{"compound": "wurtz-stannite Cu2HgSiS4", "method": "Boltzmann equation in r2SCAN", "r2SCAN BTE coherent share of κ_lat at 300 K [%]": 9.87, "max/min LTC anisotropy at 300 K (DFT-r2SCAN + BTE)": 1.44, "minimum principal component of κph(300 K) from the BTE at the r²SCAN level [W/mK]": 1.18, "mean ratio of phonon line width to phonon frequency at 300 K (DFT-BTE, r2SCAN) [%]": 4.07, "κl,avg at T = 300 K (r²SCAN) [W/mK]": 1.48}
{"compound": "Hg2PoTe", "space_group": "P4/mmm", "system": "+3% uniaxial strain along [110]", "method": "PET-MAD-S 1.6 (machine-learned potential)", "total energy per atom referenced to zero strain [meV/atom]": 2.956, "σ_uniaxial (tensile > 0) [GPa]": 0.926}
{"compound": "RbKAs2F8", "space_group": "C2", "method": "PBEsol", "static εr": 7.2}
{"compound": "kesterite copper zinc germanium sulfide", "space_group": "I-4", "method": "AMSET without the carriers' screening of phonons (r2SCAN's bands fitted to HSE06's, with spin-orbit coupling)", "electron mobility at 300 K (AMSET) [cm2/V·s]": 525, "maximum n-type power factor at 300 K (AMSET) [μW/(cm K²)]": 5.9, "thermoelectric power from AMSET for 10¹⁹ electrons/cm³ at 300 K [μV/K]": -139, "maximum n-type thermoelectric figure of merit at 300 K for an assumed κL": 0.14, "AMSET-calculated n-type mobility at 300 K along the axis with the second-highest mobility [cm2/V·s]": 520, "polar optical phonon scattering rate of electrons in the pure crystal at 300 K [per ps]": 12.3}
{"compound": "LiYbW2O8", "space_group": "P2/c", "method": "HSE06", "enthalpy of formation [eV atom⁻¹]": -2.49}
{"compound": "Ni2Rh3O8", "space_group": "C2/m", "method": "r2SCAN+U", "G-modulus [GPa]": 62.5, "Young's modulus [GPa]": 164, "Poisson's coefficient ν": 0.31, "ρ [g/cm³]": 6.51, "K [GPa]": 134, "universal anisotropy index A^U": 0.75}
{"compound": "beta-Si3N4", "space_group": "P63/m", "system": "interstitial O", "method": "PBE0", "remark": "the host may rearrange around O_i(-2)", "metastable ε(2-/1-) − Ev [eV]": 2.80}
{"compound": "In5Se5Br", "space_group": "Pmn21", "method": "r2SCAN+rVV10", "bulk-to-shear modulus ratio": 2.08, "vl [km/s]": 3.18, "transverse elastic wave velocity vt [km/s]": 1.72, "Debye sound velocity vD [km/s]": 1.92, "Debye temperature [K]": 191, "κ_min [W/mK]": 0.41}
{"compound": "In4B3As7", "space_group": "R3m", "method": "r2SCAN", "density of states within about 0.4 eV of the Fermi energy [states/eV per atom]": 0.064}
{"compound": "Li3TaTe4", "space_group": "P-43m", "method": "DD-RSH-CAM", "calculated band gap Eg [eV]": 3.30}
{"compound": "LaCuHf2N4", "space_group": "Cmcm", "system": "Ho on La's site, in equilibrium with the phases into which the crystal would decompose", "method": "r2SCAN with HSE06 band edges", "formation energy (EF = Eg/2) [eV]": 1.06}
{"compound": "Ca4Rh7Bi6", "space_group": "Im-3m", "method": "r2SCAN", "calculated band gap Eg [eV]": 0.00}
{"compound": "barium zirconate", "space_group": "R-3c", "system": "oxygen vacancy", "method": "r2SCAN with HSE06 band edges", "remark": "further charges may be stable", "zero-phonon energy for hole capture at a centre of charge +1 [eV]": 3.30, "average phonon energy for hole capture in charge state +1 [meV]": 56, "emission peak energy for radiative hole capture in charge state +1 [eV]": 2.42}
{"compound": "CeAu4Zn2", "space_group": "I4/mmm", "method": "r2SCAN", "volume [Å3/atom]": 18.7}
{"compound": "Lu3TlC", "space_group": "Pm-3m", "system": "carbon-site chlorine, 1 out of 8", "method": "r2SCAN+SOC", "density of states within about 0.4 eV of the Fermi energy [states/eV per atom]": 0.273}
{"compound": "PrCoSb2", "space_group": "P4/nmm", "method": "r2SCAN", "mean net atomic charge of Pr from Bader analysis [e]": 1.52, "mean net atomic charge of Co from Bader analysis [e]": -0.21, "mean net atomic charge of Sb from Bader analysis [e]": -0.65}
{"compound": "Rb2Ag2SrBr6", "space_group": "C2/m", "method": "r2SCAN+rVV10", "principal EFG component Vzz at the Rb site [×10²¹ V/m²]": -0.90, "EFG asymmetry parameter η at the Rb site": 0.45, "size of the Rb NMR quadrupolar coupling CQ [MHz]": 2.91, "highest-frequency Rb NQR line [MHz]": 1.51, "principal EFG component Vzz at the Ag site [×10²¹ V/m²]": 12.1, "EFG asymmetry parameter η at the Ag site": 0.56}
{"compound": "gallium selenite", "space_group": "P63/m", "method": "r2SCAN", "one-dimensional rms displacement of Ga atoms at 0 K [angstrom]": 0.039, "one-dimensional rms displacement of Se atoms at 0 K [angstrom]": 0.039, "one-dimensional rms displacement of O atoms at 0 K [angstrom]": 0.058}
{"compound": "C", "space_group": "Immm", "method": "HSE06", "calculated minimum direct band gap [eV]": 1.55, "lab value": "C (diamond): smallest direct gap 7.3 eV (E0' transition)"}
{"compound": "Tl2MnSnTe4", "space_group": "I-42m", "method": "r2SCAN+rVV10", "in-plane (ab) electron effective mass [m₀]": 0.29, "conduction-band effective mass along c [m₀]": 0.34}
{"compound": "hafnium(IV) nitride", "space_group": "C2/m", "method": "HSE06+SOC", "electrical conductivity per relaxation time σ/τ of the undoped material in its most conductive direction at 900 K [×10¹⁸ per Ω m s]": 0.00017, "electrical conductivity divided by relaxation time (undoped, second-best conducting axis, 900 K) [×10¹⁸ per Ω m s]": 9.5e-05, "undoped σ/τ along the least conducting axis at 900 K [×10¹⁸ per Ω m s]": 4.1e-05}
{"compound": "YNi2GeP", "space_group": "I4mm", "method": "AM05", "volume [Å3/atom]": 14.6}
{"compound": "Ca3SiO4Br2", "space_group": "P-1", "system": "(110)-oriented surface, 8.8 Å thick layer", "method": "HSE06", "surface ionization potential (IP) [eV]": 6.83}
{"compound": "NbFeRh2", "space_group": "P4/mmm", "method": "r2SCAN", "unscreened intraband plasma energy [eV]": 5.02, "minimum unscreened plasma energy over polarizations [eV]": 4.89, "position of the lowest plasmon resonance [eV]": 9.57, "solar-weighted absorptance of an optically thick sample [%]": 39, "luminous transmittance T_lum for a 10 nm thin film [%]": 8, "spectral extent of optical hyperbolicity [eV]": 0.00}